Computed values

Q: What does r2SCAN give for rhombohedral caesium hexafluorobismuthate (CsBiF6) (R-3)?
A: The magnitude of CQ(Bi) is 53.7 MHz, the highest Bi NQR frequency is 8.95 MHz, the fluorine electric field gradient (Vzz) is 17.4 ×10²¹ V/m² and the electric field gradient asymmetry η at the fluorine nucleus is 0.06.

Task: estimate the r²SCAN+rVV10 result for orthorhombic TlLaCl4 (Pnma).
Answer: cell volume per atom 27 Å³/atom

Task: estimate the r²SCAN+DMFT at 600 K with a fixed double counting, paramagnetic result for cubic Ti2Co3RhIn2 (Pn-3m) (double counting: fixed, bands: r2scan, kelvin: 600).
Answer: paramagnetic DMFT band gap 0.0 eV, maximum persistent local moment μ_loc (one Cartesian component, paramagnetic DMFT) 0.46 μB and maximum DMFT instantaneous local moment √⟨m_z²⟩ 1.55 μB

Task: estimate the PBEsol result for L12 TiPd3 (Pm-3m) (remark: doubtful: the average over energy may be far from the value at the Fermi level itself, and can even change the other way).
Answer: mean density of states in a window of roughly ±0.2 eV centred on EF 0.557 states/eV per atom

Task: estimate the r2SCAN result for Sc2CoAs2 (P63/mmc).
Answer: mean Bader basin volume V_Bader of Sc 10.9 Å^3, mean Bader basin volume V_Bader of Co 14.1 Å^3 and mean Bader basin volume V_Bader of As 25.8 Å^3

Q: What does r2SCAN give for USeS (Pnma)?
A: The mean Bader basin volume V_Bader of U is 19.2 Å^3, the mean Bader basin volume V_Bader of Se is 26.5 Å^3 and the mean Bader basin volume V_Bader of S is 21.2 Å^3.

Task: estimate the r²SCAN+rVV10 result for C10H10N2NiS8 (P21/c).
Answer: energy above hull (E_hull) 190 meV per atom, cohesive energy 4.52 eV atom⁻¹ and density ρ 1.93 g/cm^3

Q: What does r²SCAN+rVV10 give for Fm-3m Au(111) on Pnma GeSe(100) (remark: this method failed a lab check: work of separation)?
A: The separation work is 0.958 J m-2.